Compound, Symmetry, Method, Result
In3LaS6, No. 11, r2SCAN+rVV10, cell volume 446.0 Å³; number of formula units Z 2
CsGeBr2Cl, No. 8, rev-vdW-DF2, cell volume 333.6 Å³; number of formula units Z 2
bilayer Ruddlesden–Popper Ni2La3O7, No. 63, r2SCAN, volume of the unit cell 602.9 Å³; number of atoms in the cell 48
Pb4AuAgLa4, No. 8, PBEsol, unit cell volume (20 atoms) 571.4 Å³
NaBiTi2O6, R3, PBE, "unit cell volume (hexagonal axes, 30 atoms) 364.2 Å³"
InSb, -, vdW-DF-C09, unit cell volume (8 atoms) 282.6 Å³; volume per atom 35.32 Å³
Th2FeReB8, Amm2, PET-OMat-S (machine-learned potential), cell volume 259.9 Å³; number of formula units Z 2
PtRu, No. 221, CHGNet 0.3.0 (machine-learned potential), unit cell volume 30.02 Å³; number of formula units Z 1; volume per atom 15.01 Å³